First-principles data

Sr2MnO4 in I4/mmm by r2SCAN meta-GGA → density 5.47 g/cm³, energy above competing phases -5 meV/atom, cohesive energy 5.36 eV/atom
AuNiZr in No. 62 by r2SCAN meta-GGA → density 11.59 g/cm³, energy above competing phases 62 meV/atom, cohesive energy 5.09 eV/atom, states at Fermi level 0.57 per eV per atom
CuOs₁₁Re₄ in No. 38, without spin polarization by r2SCAN meta-GGA → density 21.44 g/cm³, cohesive energy 7.71 eV/atom, states at Fermi level 0.553 per eV per atom
In₅Te in No. 65 by r2SCAN meta-GGA → density 6.82 g/cm³
amorphous GeSiTe (atomic ratio Ge:Si:Te = 9:18:73) by a learned potential → density 4.785 g/cm³, number density 27.509 atoms/nm³, mean coordination 2.598
monoclinic double perovskite TaDySr₂O₆ by r2SCAN+rVV10 → density 7.30 g/cm³, energy above competing phases -48 meV/atom
AuTa₅ in No. 65 by DFT (PBEsol) → density 17.49 g/cm³, energy above competing phases 49 meV/atom, states at Fermi level 0.90 per eV per atom
amorphous Hf–Al–Zr–O (25.9 at.% Hf, 4.4 at.% Al, 3.7 at.% Zr and 65.9 at.% O) by r2SCAN+rVV10 (remark: a learned potential made the glass) → density 8.518 g/cm³, Young's modulus 153.485 GPa, mean coordination of the cations 6.293, mean bond length 2.082 Å, formation energy -3.671 eV/atom
Cd₉Nb₈Hf in No. 38 by r2SCAN meta-GGA → density 8.88 g/cm³, energy above competing phases 61 meV/atom, cohesive energy 3.70 eV/atom, states at Fermi level 0.82 per eV per atom
TaAl₃N₄ in No. 156 by r2SCAN meta-GGA → density 6.26 g/cm³, energy above competing phases 143 meV/atom, cohesive energy 6.16 eV/atom, states at Fermi level 0.03 per eV per atom
ScRbO₂ in No. 166 by r2SCAN meta-GGA → density 4.60 g/cm³, energy above competing phases -24 meV/atom, cohesive energy 5.55 eV/atom
SbO(SO4)F in P21/c by r2SCAN+rVV10 → density 4.34 g/cm³, energy above competing phases 29 meV/atom, cohesive energy 4.13 eV/atom